| Compound | Functional | Remark | Result |
|---|---|---|---|
| Al4CO4(010) on top of hexagonal MoS2(0001) | r²SCAN+rVV10 | - | work of separation 0.245 J m-2; smallest cross-interface atomic separation 2.94 angstrom; interface dipole barrier -0.207 eV |
| Ho(0001) on top of HgCdO2(100) | r²SCAN+rVV10 | this method failed a lab check: work of separation | work of separation 4.68 J m-2 |
| PbS(100) on top of Cu2ZnGeTe4(001) | r²SCAN+rVV10 | - | work of separation 0.614 J m-2; smallest cross-interface atomic separation 2.34 angstrom |
| Zr(0001) on an A-type sesquioxide-type La2O3(0001) substrate | r²SCAN+rVV10 | this method failed a lab check: a work of adhesion's change between two substrates | work of separation 1.71 J m-2; work of adhesion (capped at twice the metal surface energy) 1.71 J m-2; wetting angle 97 deg |
| GaP(110) on top of Si(110) | r²SCAN+rVV10 | - | work of separation 2.81 J m-2; smallest cross-interface atomic separation 2.27 angstrom; interface dipole barrier -0.156 eV |
| Au(001) on a ZrO2(101) (tetragonal zirconia type) substrate | r²SCAN+rVV10 | this method failed a lab check: a work of adhesion's change between two substrates | work of separation 0.80 J m-2; work of adhesion (capped at twice the metal surface energy) 0.80 J m-2; wetting angle 115 deg |
| SrTl(111) on top of CrCl3(0001) | r²SCAN+rVV10 | this method failed a lab check: work of separation | work of separation 1.06 J m-2 |
| Pm-3m PrCd(110) on Im-3m W(110) | r²SCAN+rVV10 | - | work of separation 3.00 J m-2; smallest cross-interface atomic separation 2.83 angstrom; work function of PrCd minus that of W -1.48 eV |
| SrBiO3(011) on top of 6H SiC(0001)B | r²SCAN+rVV10 | - | work of separation 3.58 J m-2; smallest cross-interface atomic separation 1.54 angstrom |
| Pt(001) on a rock salt-type KCl(001) substrate | r²SCAN+rVV10 | this method failed a lab check: a work of adhesion's change between two substrates | work of separation 0.57 J m-2; work of adhesion (capped at twice the metal surface energy) 0.57 J m-2; wetting angle 141 deg |
| I4/mmm Bi2O2Se(103) on P-3m1 CaMg2As2(0001) | r²SCAN+rVV10 | - | work of separation 1.04 J m-2; smallest cross-interface atomic separation 1.96 angstrom; interface dipole barrier 0.312 eV |
| P63/m Si3N4(10-10) on I-42d CuAlS2(101) | r²SCAN+rVV10 | - | work of separation 1.37 J m-2; smallest cross-interface atomic separation 1.73 angstrom; interface dipole barrier -0.710 eV |
| TaS2(0001) on top of NiSi(111) | r²SCAN+rVV10 | - | work of separation 1.73 J m-2; smallest cross-interface atomic separation 2.09 angstrom; work function of TaS2 minus that of NiSi 1.58 eV |
| AlTaO4(001) on top of ThCl4(101) | r²SCAN+rVV10 | - | work of separation 0.467 J m-2; smallest cross-interface atomic separation 2.35 angstrom; interface dipole barrier -0.548 eV |
| HfGe2(021) on top of Au(111) | r²SCAN+rVV10 | - | work of separation 2.02 J m-2; smallest cross-interface atomic separation 2.47 angstrom; work function of HfGe2 minus that of Au -0.472 eV |
| TiN(001) on a TaN-ended ε-Fe2N-type Ta2N(11−21) substrate | r²SCAN+rVV10 | - | work of separation 3.39 J m-2; work of adhesion (capped at twice the metal surface energy) 3.39 J m-2; wetting angle 26 deg; interfacial distance 2.07 angstrom |